Computed values

compound  symmetry  method  result
TaScO4  P21/c  SevenNet-0+D3(BJ) (machine-learned potential)  cell volume 144.1 Å³; number of atoms in the cell 12
Li2RbBr2Cl  Cmcm  r2SCAN+rVV10  cell volume (24 atoms) 645.6 Å³
InCu2BTeSe3  P1  r2SCAN meta-GGA  cell volume (Z = 1) 174.9 Å³; volume per atom 21.86 Å³
Li2Tl2SeTe  P4mm  HSE06 hybrid DFT  cell volume 159.2 Å³; number of formula units Z 1
Au2Mo3N2  P63/mmc  r2SCAN meta-GGA  cell volume (Z = 2) 181.2 Å³; volume per atom 12.94 Å³
GaSc3N4  Cm  DFT (PBE)  cell volume (16 atoms) 210.6 Å³
ZrHfSbAs  P-3m1  DFT (PBEsol)  cell volume (8 atoms) 171.1 Å³
In6CuSb2  P-62m  PET-OMat-S (machine-learned potential)  cell volume (Z = 1) 237.4 Å³